Formula & Symmetry & Theory & Result \\
\hline
tetragonal HfCoNi2 & P4/mmm & r2SCAN & unscreened plasma energy of the conduction electrons 3.43 eV; lowest unscreened intraband plasma energy over electric-field directions 3.29 eV; energy of the lowest plasmon mode 15.74 eV; solar-weighted absorptance of an optically thick sample 43 %; VLT (10 nm film) 9 %; energy width ΔE of the hyperbolic window 0.00 eV \\
hexagonal Cu3P & - & r2SCAN & unscreened plasma energy of the conduction electrons 2.11 eV; energy of the lowest plasmon mode 18.42 eV; solar-weighted absorptance of an optically thick sample 50 %; VLT (10 nm film) 18 %; energy width ΔE of the hyperbolic window 0.00 eV; interband ε2 averaged over 800–2500 nm 17 \\
rhombohedral Ni3Cu & R-3m & r2SCAN & unscreened plasma energy of the conduction electrons 6.14 eV; lowest unscreened intraband plasma energy over electric-field directions 5.96 eV; plasmonic figure of merit −ε′/ε″ at 633 nm 0.77; solar-weighted absorptance of an optically thick sample 29 %; VLT (10 nm film) 28 %; energy width ΔE of the hyperbolic window 0.00 eV \\
orthorhombic Mo2Rh5Pt & Amm2 & r2SCAN & unscreened plasma energy of the conduction electrons 4.15 eV; lowest unscreened intraband plasma energy over electric-field directions 3.96 eV; energy of the lowest plasmon mode 10.04 eV; solar-weighted absorptance of an optically thick sample 32 %; VLT (10 nm film) 6 %; energy width ΔE of the hyperbolic window 0.00 eV \\
Mg6GaSn5 & P2/m & r2SCAN & unscreened plasma energy of the conduction electrons 8.86 eV; lowest unscreened intraband plasma energy over electric-field directions 7.69 eV; energy of the lowest plasmon mode 12.89 eV; plasmonic figure of merit −ε′/ε″ at 633 nm 0.35; solar-weighted absorptance of an optically thick sample 18 %; VLT (10 nm film) 17 % \\
orthorhombic CaCuZn4 & Pmma & r2SCAN & unscreened plasma energy of the conduction electrons 5.72 eV; lowest unscreened intraband plasma energy over electric-field directions 4.00 eV; energy of the lowest plasmon mode 11.77 eV; plasmonic figure of merit −ε′/ε″ at 633 nm 0.74; solar-weighted absorptance of an optically thick sample 26 %; VLT (10 nm film) 25 % \\
Sr3Au4In2Ga2 & P-3m1 & r2SCAN & unscreened plasma energy of the conduction electrons 4.73 eV; lowest unscreened intraband plasma energy over electric-field directions 3.89 eV; energy of the lowest plasmon mode 10.35 eV; plasmonic figure of merit −ε′/ε″ at 633 nm 0.61; solar-weighted absorptance of an optically thick sample 37 %; VLT (10 nm film) 34 % \\
monoclinic In7Sn2Bi3 & P2/m & r2SCAN+rVV10 & unscreened plasma energy of the conduction electrons 6.02 eV; lowest unscreened intraband plasma energy over electric-field directions 5.55 eV; energy of the lowest plasmon mode 11.90 eV; plasmonic figure of merit −ε′/ε″ at 633 nm 1.2; solar-weighted absorptance of an optically thick sample 17 %; VLT (10 nm film) 11 % \\
orthorhombic Ca5LaIn6 & Cmmm & r2SCAN & unscreened plasma energy of the conduction electrons 4.56 eV; lowest unscreened intraband plasma energy over electric-field directions 4.24 eV; energy of the lowest plasmon mode 10.63 eV; plasmonic figure of merit −ε′/ε″ at 633 nm 0.46; solar-weighted absorptance of an optically thick sample 36 %; VLT (10 nm film) 27 % \\
monoclinic La3Ga2Si4 & C2/m & r2SCAN & unscreened plasma energy of the conduction electrons 3.97 eV; lowest unscreened intraband plasma energy over electric-field directions 3.27 eV; energy of the lowest plasmon mode 13.61 eV; plasmonic figure of merit −ε′/ε″ at 633 nm 0.11; solar-weighted absorptance of an optically thick sample 44 %; VLT (10 nm film) 30 % \\
orthorhombic La5SbSe4 & Immm & r2SCAN+rVV10 & unscreened plasma energy of the conduction electrons 4.46 eV; lowest unscreened intraband plasma energy over electric-field directions 3.85 eV; energy of the lowest plasmon mode 11.23 eV; solar-weighted absorptance of an optically thick sample 53 %; VLT (10 nm film) 64 %; energy width ΔE of the hyperbolic window 0.00 eV \\
tetragonal MgNiPd2 & P4/mmm & r2SCAN & unscreened plasma energy of the conduction electrons 3.30 eV; lowest unscreened intraband plasma energy over electric-field directions 3.22 eV; plasmonic figure of merit −ε′/ε″ at 633 nm 0.67; solar-weighted absorptance of an optically thick sample 33 %; VLT (10 nm film) 28 %; energy width ΔE of the hyperbolic window 0.00 eV \\
monoclinic Sr3Au2Ga4 & C2/m & r2SCAN & unscreened plasma energy of the conduction electrons 3.94 eV; lowest unscreened intraband plasma energy over electric-field directions 3.15 eV; energy of the lowest plasmon mode 11.50 eV; plasmonic figure of merit −ε′/ε″ at 633 nm 0.81; solar-weighted absorptance of an optically thick sample 37 %; VLT (10 nm film) 40 % \\
trigonal Sc3TiC2S2 & P3m1 & r2SCAN & unscreened plasma energy of the conduction electrons 2.83 eV; lowest unscreened intraband plasma energy over electric-field directions 0.79 eV; energy of the lowest plasmon mode 0.94 eV; interband transition threshold 0.44 eV; optical transparency window width ΔE above the plasmon 0.07 eV; solar-weighted absorptance of an optically thick sample 62 % \\
orthorhombic Y4Rh3Ge & Pmm2 & r2SCAN & unscreened plasma energy of the conduction electrons 2.28 eV; lowest unscreened intraband plasma energy over electric-field directions 1.46 eV; energy of the lowest plasmon mode 13.40 eV; plasmonic figure of merit −ε′/ε″ at 633 nm 0.12; solar-weighted absorptance of an optically thick sample 41 %; VLT (10 nm film) 23 % \\
LaMgIr2Ga2 & P-3m1 & r2SCAN & unscreened plasma energy of the conduction electrons 4.78 eV; lowest unscreened intraband plasma energy over electric-field directions 2.83 eV; energy of the lowest plasmon mode 14.06 eV; plasmonic figure of merit −ε′/ε″ at 633 nm 0.03; solar-weighted absorptance of an optically thick sample 39 %; VLT (10 nm film) 22 % \\
tetragonal Ca2NiPt3Ge4 & P-4m2 & r2SCAN & unscreened plasma energy of the conduction electrons 4.65 eV; lowest unscreened intraband plasma energy over electric-field directions 2.20 eV; energy of the lowest plasmon mode 15.08 eV; plasmonic figure of merit −ε′/ε″ at 633 nm 0.79; solar-weighted absorptance of an optically thick sample 35 %; VLT (10 nm film) 38 % \\
trigonal LaMgGa2Al2 & P-3m1 & r2SCAN & unscreened plasma energy of the conduction electrons 4.72 eV; lowest unscreened intraband plasma energy over electric-field directions 2.35 eV; energy of the lowest plasmon mode 13.33 eV; plasmonic figure of merit −ε′/ε″ at 633 nm 0.36; solar-weighted absorptance of an optically thick sample 32 %; VLT (10 nm film) 20 % \\
cubic LiPdCd2 & Fm-3m & r2SCAN & unscreened plasma energy of the conduction electrons 8.03 eV; energy of the lowest plasmon mode 10.36 eV; plasmonic figure of merit −ε′/ε″ at 633 nm 4.5; solar-weighted absorptance of an optically thick sample 19 %; VLT (10 nm film) 60 %; interband ε2 averaged over 800–2500 nm 16 \\
hexagonal Hf3Pd2AuAl3 & P-62m & r2SCAN & unscreened plasma energy of the conduction electrons 2.94 eV; lowest unscreened intraband plasma energy over electric-field directions 2.03 eV; energy of the lowest plasmon mode 15.96 eV; solar-weighted absorptance of an optically thick sample 42 %; VLT (10 nm film) 22 %; energy width ΔE of the hyperbolic window 0.00 eV \\
tetragonal Ta3Si2 & P4/mbm & r2SCAN & unscreened plasma energy of the conduction electrons 4.22 eV; lowest unscreened intraband plasma energy over electric-field directions 2.99 eV; energy of the lowest plasmon mode 21.29 eV; plasmonic figure of merit −ε′/ε″ at 633 nm 0.02; solar-weighted absorptance of an optically thick sample 42 %; VLT (10 nm film) 22 % \\
tetragonal MgPd5S & P4/mmm & r2SCAN & unscreened plasma energy of the conduction electrons 3.23 eV; lowest unscreened intraband plasma energy over electric-field directions 3.02 eV; energy of the lowest plasmon mode 17.35 eV; plasmonic figure of merit −ε′/ε″ at 633 nm 0.51; solar-weighted absorptance of an optically thick sample 38 %; VLT (10 nm film) 26 % \\
tetragonal Mg3Rh5P2 & P4/mbm & r2SCAN & unscreened plasma energy of the conduction electrons 3.81 eV; lowest unscreened intraband plasma energy over electric-field directions 2.12 eV; energy of the lowest plasmon mode 19.41 eV; plasmonic figure of merit −ε′/ε″ at 633 nm 0.24; solar-weighted absorptance of an optically thick sample 43 %; VLT (10 nm film) 33 % \\
Mg4ZnGa & R-3m & r2SCAN & unscreened plasma energy of the conduction electrons 6.26 eV; lowest unscreened intraband plasma energy over electric-field directions 5.94 eV; energy of the lowest plasmon mode 1.96 eV; optical transparency window width ΔE above the plasmon 0.00 eV; plasmonic figure of merit −ε′/ε″ at 633 nm 0.05; solar-weighted absorptance of an optically thick sample 27 % \\